DFT results

## Sc8PtGa2 [C2/m, no. 12]
r²SCAN results
field gradient Vzz (Ga): 4.59 ×10²¹ V/m²
field gradient's asymmetry (Ga): 0.08
quadrupole coupling size (Ga): 19.0 MHz
highest NQR line (Ga): 9.50 MHz